Simulation summary

| formula | symmetry | system | lab value | method | result |
|---|---|---|---|---|---|
| BiO(NO3) | #39 | - | - | r2SCAN+rVV10 | electron mass (along b) 0.62 m_e; electron mass (along c) 0.93 m_e; electron mass (along a) 3.3 m_e |
| K3Mg2PdF9 | #164 | - | - | r2SCAN | distance to the next valence band of its spin 0.02 eV |
| hcp Ho | P63/mmc | - | bulk modulus = 39.7 GPa (measurement temperature between 1 and 300 K) | revPBE+D3 | bulk modulus 43 GPa |
| Sc6IrZnO | F-43m | - | - | r2SCAN | bulk modulus 98 GPa |
| Cu2AuZn2 | #12 | - | - | r2SCAN | electrons per atom (filled shells, Cu 3d) 9.8; band centre from the Fermi level (filled shells, Cu 3d) -3.05 eV; electrons per atom (filled shells, Au 5d) 9.8; band centre from the Fermi level (filled shells, Au 5d) -5.35 eV; electrons per atom (filled shells, Zn 3d) 10; band centre from the Fermi level (filled shells, Zn 3d) -7.78 eV |
| BaPd2Si | #166 | - | - | r2SCAN | resistivity times mean free path along worst axis 86.5 ×10⁻¹⁶ Ω m² |
| Ag2CdGeTeSe3 | #8 | Se vacancy (V_Se), Wyckoff site 4b, x = 0.36, y = 0.27, z = 0.25, growth conditions minimizing the defect formation energy | - | r2SCAN+rVV10 with HSE06 band edges | formation energy with Fermi level at valence band top (charge 0) 1.55 eV |
| ZrAu2 | #191 | - | - | r2SCAN | resistivity times mean free path along worst axis 13.2 ×10⁻¹⁶ Ω m² |